Simulation summary

Q: What does DFT (r2SCAN) give for orthorhombic Ti3Ge [No. 63]?
A: The PDOS(E_F) of titanium 3d orbitals per eV per atom of Ti is 0.57, the PDOS(E_F) of germanium 4s orbitals per eV per atom of Ge is 0.004 and the PDOS(E_F) of germanium 4p orbitals per eV per atom of Ge is 0.072.

Task: estimate the DFT (r2SCAN) result for orthorhombic Y2TaCo2 [No. 71].
Answer: elastic tensor component C11 120 GPa, elastic tensor component C12 111 GPa, elastic tensor component C13 68.9 GPa, elastic tensor component C22 156 GPa, elastic tensor component C23 47.2 GPa and elastic tensor component C33 150 GPa

Q: What does r2SCAN with HSE06 band edges give for HfSn deposited on InAlAs2 (001) (remark: this method failed its lab check)?
A: The barrier height Φ_Bn is 0.46 eV and the barrier height Φ_Bp is 0.90 eV.

Task: estimate the r2SCAN+rVV10 result for rhombohedral TiTe2 [No. 166].
Answer: ε″ (interband, 3 eV) 11 and ε″ (interband, 5 eV) 7.0